| Crystal | Symmetry | System | measured | Method | Remark | Result |
|---|---|---|---|---|---|---|
| GaCd₂CuSe₄ | I-42m, tetragonal | - | - | GW (G0W0@r2SCAN) | - | Z_VBM 0.70; quasiparticle renormalization factor Z at the CBM 0.79 |
| C₁₀H₁₅N₃O₄ | Pc, monoclinic | - | - | r2SCAN+rVV10 | - | bulk modulus 15 GPa |
| P42/mnm TiO2(100) on P-31m BaSb2O6(11-20) | - | - | - | r2SCAN+rVV10 with HSE06 band edges | - | valence band lineup (TiO₂ measured from BaSb₂O₆) 1.63 eV; conduction band lineup (TiO₂ measured from BaSb₂O₆) 0.144 eV |
| CrF3 | C2/m | - | CrF3 (rhombohedral VF3 type, R-3c): ordered moment 3 μB (for Cr, neutron diffraction) | HSE | - | maximum magnitude of the atomic-sphere moment μ(Cr) 2.44 μ_B |
| Na3ScF6 | P21/c | electrons | - | r2SCAN with spin–orbit coupling | The electrons are so heavy that they may hop rather than move in bands, which the calculation assumes | Seebeck coefficient (1e+18 cm⁻³ doping, 900 K) -1055 μV/K; Seebeck coefficient (1e+19 cm⁻³ doping, 900 K) -861 μV/K; Seebeck coefficient (1e+20 cm⁻³ doping, 900 K) -663 μV/K; Seebeck coefficient (1e+21 cm⁻³ doping, 900 K) -466 μV/K |
| ZrK₂TeO₆ | Fm-3m, cubic | - | - | r2SCAN shifted to the HSE06 gap | - | direct optical absorption onset E_onset at 10 μm⁻¹ 5.90 eV; optical absorption coefficient for vertical transitions at a wavelength of 589 nm 0.00 per μm; ideal PCE at 0.5 μm absorber thickness (direct transitions only) 0.0 % |
| Sc2Rh2Zn | C2/c | - | - | r²SCAN | - | interband ε2 averaged over 800–2500 nm 33 |
| GaRu₅Hf₂B₂ | P4/mbm, tetragonal | - | - | r²SCAN | - | Hf 5d contribution to N(EF) in states per eV per Hf atom 0.43; Ru 4d contribution to N(EF) in states per eV per Ru atom 0.83; Ga 4s contribution to N(EF) in states per eV per Ga atom 0.005; Ga 4p contribution to N(EF) in states per eV per Ga atom 0.18; B 2p contribution to N(EF) in states per eV per B atom 0.084 |
| AlGaCu | I4mm, tetragonal | - | - | GGA-PBEsol | - | ρλ perpendicular to the c-axis 6.122 10⁻¹⁶ Ω m²; ρλ along the c-axis 6.167 10⁻¹⁶ Ω m² |
| MoRu | Pmma | - | - | HSEsol | - | cell volume per atom 14 Å^3/atom |
| BeGeAsP | I212121 | - | - | r²SCAN | - | maximum longitudinal piezoelectric coefficient e33* 0.16 C/m²; maximum longitudinal piezoelectric strain constant 1.1 pC/N; largest piezoelectric shear constant d 1.9 pC/N; hydrostatic d coefficient magnitude 0.0 pC/N; maximum longitudinal piezoelectric voltage coefficient 10.4 mV m/N; square of the maximum thickness-mode electromechanical coupling factor 0.1 % |
| CdAlBiTe | R3m | electrons | - | HSE06 with spin–orbit coupling | - | peak thermoelectric power factor per relaxation time at room temperature 0.52 ×10¹⁰ W/(m K² s); peak thermoelectric power factor per relaxation time at 600 K 2.0 ×10¹⁰ W/(m K² s); peak thermoelectric power factor per relaxation time at 900 K 4.9 ×10¹⁰ W/(m K² s) |
| Cs2Mg2SbAs | P4mm | - | - | r2SCAN+rVV10 | - | calculated Eg 1.2 eV |
| GaLiSeS | I2₁2₁2₁, orthorhombic | -0.75% equibiaxial strain in (001) | - | CHGNet 0.3.0 (machine-learned potential) | - | strain energy Es 0.171 meV atom⁻¹; average in-plane normal stress (+ tensile, − compressive) -0.166 GPa |
| CaSrO₂ | I4₁/amd, tetragonal | missing oxygen atom, optimal growth conditions for forming the defect | - | r2SCAN with HSE06 band edges | further charges may be stable | formation energy E_f of the defect with charge +2 for a Fermi level at the top of the valence band -5.24 eV; formation energy E_f of the defect with charge +1 for a Fermi level at the top of the valence band -2.91 eV; formation energy E_f of the defect with charge 0 for a Fermi level at the top of the valence band 1.06 eV |
| Hg₂MgS₃ | Cmc2₁, orthorhombic | sulfur antisite on the mercury site | - | r2SCAN+rVV10 with HSE06 band edges | further charges may be stable | transition level ε(+2/+1) measured from the VBM 0.63 eV; transition level ε(+2/+1) measured down from the CBM 1.12 eV; transition level ε(+1/0) measured from the VBM 0.69 eV; donor ionization energy (+1/0) 1.07 eV; transition level ε(0/-2) measured from the VBM 1.27 eV; transition level ε(0/-2) measured down from the CBM 0.49 eV |